{"formula": "orthorhombic Cd₂Ca₃O₅", "sg": "#71", "xc": "G0W0 with the Bethe-Salpeter equation (from r²SCAN)", "lowest zero-momentum exciton energy E_X (G0W0/BSE) [eV]": 3.82, "calculated exciton binding energy E_b accounted for in the optical band gap [eV]": 0.32}
{"formula": "monoclinic VNaO₂F₂", "sg": "#4", "xc": "G0W0 with the Bethe-Salpeter equation (from r²SCAN)", "lowest zero-momentum exciton energy E_X (G0W0/BSE) [eV]": 3.08, "calculated exciton binding energy E_b accounted for in the optical band gap [eV]": 2.07}